Simulation summary

| compound | space group | functional | resistivity times mean free path along worst axis [×10⁻¹⁶ Ω m²] | spin polarisation of current [%] |
|---|---|---|---|---|
| NiPt6Al | #69 | r2SCAN | 13.0 | 23 |